PET-OMAD-S (machine-learned potential) gives monoclinic Pt<sub>4</sub>Hf<sub>2</sub>Mg<sub>2</sub>Sb<sub>3</sub>As (C2, no. 5) a unit-cell volume of 491.6 Å³ and a number of formula units Z of 2.
rev-vdW-DF2 predicts that rhombohedral Ge<sub>2</sub>BiSbTe<sub>5</sub> (R3m, no. 160) has a unit-cell volume (hexagonal axes) of 844.0 Å³ and a number of formula units Z of 3.
r²SCAN gives orthorhombic Ti<sub>2</sub>VC<sub>3</sub> (titanium vanadium carbide) (Immm, no. 71) a unit-cell volume (12 atoms) of 116.2 Å³.
SevenNet-0 (machine-learned potential) predicts that CdNbPt2 (P4/mmm) has a unit-cell volume of 69.83 Å³ and a number of formula units Z of 1.
r2SCAN+SOC gives hexagonal WC a unit-cell volume of 20.81 Å³ and a number of formula units Z of 1.
r²SCAN predicts that orthorhombic intermetallic Fe<sub>8</sub>Rh<sub>3</sub>Al (Pmmm, no. 47) has a unit-cell volume of 150.6 Å³ and a number of atoms in the cell of 12.
WC predicts that trigonal CsK<sub>2</sub>Cl<sub>3</sub> (cesium potassium chloride) (P-3m1, no. 164) has a unit-cell volume (6 atoms) of 203.8 Å³.
rVV10 gives rhombohedral Ga<sub>2</sub>In<sub>2</sub>S<sub>3</sub>Se (R3m, no. 160) a unit-cell volume (hexagonal axes) of 617.8 Å³ and a number of atoms in the cell of 24.
r2SCAN+rVV10 gives orthorhombic intermetallic BaCu<sub>2</sub>Zn<sub>3</sub> (Cmcm, no. 63) a unit-cell volume of 436.1 Å³ and a number of formula units Z of 4.
r²SCAN gives rhombohedral Fe<sub>5</sub>TiO<sub>8</sub> (iron titanium oxide) (R-3m, no. 166) a unit-cell volume (hexagonal axes, 42 atoms) of 444.8 Å³.
SCAN predicts that CsLuCdSe3 (Cmcm) has a unit-cell volume (24 atoms) of 742.6 Å³.
PET-OMat-S (machine-learned potential) predicts that Nb6Mg3Ag (Amm2) has a unit-cell volume of 383.5 Å³, a number of atoms in the cell of 20 and a volume per atom of 19.17 Å³.
PBE+U gives BaLaMn2O6 (R-3) a unit-cell volume (hexagonal axes) of 791.4 Å³ and a number of atoms in the cell of 60.
HSE predicts that Cu5Zn4In (P4/mmm) has a unit-cell volume of 138.2 Å³ and a number of formula units Z of 1.
r²SCAN gives monoclinic Ca<sub>5</sub>Cu<sub>6</sub>O<sub>12</sub> (calcium copper oxide) (P2/c, no. 13) a unit-cell volume (Z = 2) of 560.7 Å³ and a volume per atom of 12.19 Å³.
r²SCAN gives hexagonal intermetallic Y<sub>3</sub>Pt<sub>2</sub>CuAl<sub>3</sub> (P-62m, no. 189) a unit-cell volume of 174.8 Å³ and a number of formula units Z of 1.
vdW-DF3-opt2 predicts that CsKO (C2/m) has a unit-cell volume of 345.7 Å³, a number of formula units Z of 4 and a volume per atom of 28.81 Å³.
PET-OMat-S+D3(BJ) (machine-learned potential) gives triclinic AuAsSe<sub>4</sub> (P-1, no. 2) a unit-cell volume (Z = 2) of 323.9 Å³ and a volume per atom of 26.99 Å³.
HSE gives tetragonal Mg<sub>2</sub>GeO<sub>4</sub> (I-42m, no. 121) a unit-cell volume (Z = 2) of 187.5 Å³ and a volume per atom of 13.39 Å³.
r²SCAN predicts that Pr4Si2O7Se3 (I41/amd) has a unit-cell volume of 2175 Å³, a number of atoms in the cell of 128 and a volume per atom of 16.99 Å³.
r2SCAN+D3(BJ)-ATM predicts that Zr4Al5B3 (P-6m2) has a unit-cell volume of 180.7 Å³ and a number of formula units Z of 1.
GGA-PBE predicts that rhombohedral CdGePBi (R3m, no. 160) has a unit-cell volume (hexagonal axes) of 316.6 Å³ and a number of atoms in the cell of 12.
GGA-PBEsol predicts that tetragonal AgRh<sub>2</sub>Si (silver rhodium silicide) (P4/mmm, no. 123) has a unit-cell volume (Z = 1) of 55.25 Å³.
HSEsol gives Ag8In8OTe15 (C2) a unit-cell volume (64 atoms) of 2006 Å³.